First-principles data

crystal, space group, case, functional, remark, surface energy per unit area [J/m2]
barium hafnium zirconium nitride Ba2HfZrN4, "P4/nmm, tetragonal", (100) slab, r2SCAN, -, 1.09
HfZr2N4, C2/m, (203) surface, r2SCAN, -, 1.61
Cu2SiTe3, Cc, "(010) surface, ending in CuSiTe2 over Cu2Te2", r2SCAN+rVV10, -, 0.53
MgY2Rh3, P-3m1, "(10-10) surface, 8.1 Å film", PET-OMat-S (machine-learned potential), -, 1.39
Cu2ZrTe3, C2/m, "(001) surface, 21.4 Å film", r2SCAN+D3(BJ), -, 0.55
BaCs2SiO4, "Cmce, orthorhombic", (001) slab, r2SCAN, may be polar, 0.97
Cs2NaTlF6, Fm-3m, (100) surface, r2SCAN+rVV10, -, 0.51
intermetallic Mn2Fe5Co, "I4mm, tetragonal", "(100) slab, 5.9 Å slab", r2SCAN, doubtful, 2.17
Hf22UMgO24N16, "P1, triclinic", (10-1) slab, r2SCAN, -, 1.34
Sn2Ga4Zr14CsSi8, "Immm, orthorhombic", (001) slab, r2SCAN, -, 0.28
intermetallic Li2CdAl, "F-43m, cubic", (100) slab, r2SCAN, -, 0.99
zinc zirconium nitride ZnZrN2, "I41/amd, tetragonal", (211) slab, r2SCAN, -, 1.34
intermetallic La3PtCu, "C2/m, monoclinic", "(010) slab, 6.1 Å slab", PBEsol, -, 1.12
iron boride Fe3B2, "P4/mbm, tetragonal", (211) slab, r2SCAN, -, 2.66
intermetallic ScNi2Al2, "P4/nmm, tetragonal", "(100) slab, 5.7 Å slab", r2SCAN, -, 1.78
intermetallic FeGaAl, "I4mm, tetragonal", "(100) slab, 12.1 Å slab", LDA, doubtful: it includes the strain energy of another functional's geometry, 2.78
SnInCuS4 thiospinel, "Imma, orthorhombic", (121) slab, r2SCAN, -, 0.47
Y2Sc4Sn3O2, I4/mmm, "(101) surface, 8.5 Å film", r2SCAN, -, 1.20
hexagonal SnPt, -, "(0001) slab, half a layer of Sn termination above Pt", r2SCAN, -, 1.65
titanium niobium silicide TiNbSi4, "F222, orthorhombic", "(110) slab, 6.2 Å slab", PET-OMAD-S (machine-learned potential), -, 2.53
erbium silicide Er3Si5, "P-62m, hexagonal", (21-30) slab, r2SCAN, -, 1.14
cubic perovskite NbBaO3, -, "(111) slab, half a layer of Nb termination above BaO3", r2SCAN, -, 1.60
intermetallic Mg2Y2Cu, "Ibam, orthorhombic", "(100) slab, 12.7 Å slab", r2SCAN+D3(BJ)+SOC, doubtful: it includes the strain energy of another functional's geometry, 1.36
yttrium titanium vanadium oxide Y2TiVO6, "P21/c, monoclinic", "(010) slab, O termination above O and Y", r2SCAN+U, -, 1.50